First-principles data

## rhombohedral ordered Hf₀.₇₅Ti₀.₂₅Fe₂ in R3m
r²SCAN results
formation energy: -0.25 eV/atom